When a magnesium-for-copper substitution (MgCu) in stannite CZTSe (in the growth limit that most favours this defect) is calculated with r2SCAN with HSE06 band edges, the defect formation energy ΔHD,q (q = +1, EF = EV) is 0.04 eV and the defect formation energy ΔHD,q (q = 0, EF = EV) is 0.64 eV.
When CaAgNaBr4 in Imma, #74 is calculated with r2SCAN+rVV10, the electron effective mass is 0.34 m0.